With DFT-r2SCAN, we obtain for TiV2W (F-43m) a max. atomic moment of 1.68 Bohr magnetons, a μ_0M_s of 0.00 T, an unsigned degree of spin polarisation at E_F of 0.0 % and a ferromagnetic stabilization energy relative to the lowest competing magnetic order of -32 meV per magnetic atom. With r2SCAN+U, we obtain for rhombohedral BaCoSiO4 (barium cobalt orthosilicate) (R3) a max. atomic moment of 2.50 Bohr magnetons, a μ_0M_s of 0.00 T and a ferromagnetic stabilization energy relative to the lowest competing magnetic order of -1 meV per magnetic atom. With DFT-r2SCAN, we obtain for hexagonal GdScB4 (P6/mmm) a max. atomic moment of 7.10 Bohr magnetons, a μ_0M_s of 1.28 T, an unsigned degree of spin polarisation at E_F of 12 % and a ferromagnetic stabilization energy relative to the lowest competing magnetic order of 5 meV per magnetic atom. Calculations on cubic CaCu3O4 (Pm-3n) with DFT-r2SCAN yield a max. atomic moment of 0.51 Bohr magnetons, a μ_0M_s of 0.00 T and a ferromagnetic stabilization energy relative to the lowest competing magnetic order of -46 meV per magnetic atom.